scandium silver cobalt fluoride ScAg₂CoF₇ (Imma, no. 74), Cl replacing F (next to 1 Sc), 1 out of 28
functional: DFT-r2SCAN
remark: not the ground state; doubtful: a label or description may not fit the structure that was computed
mean distance from the doped site to its nearest neighbour: 2.510 Å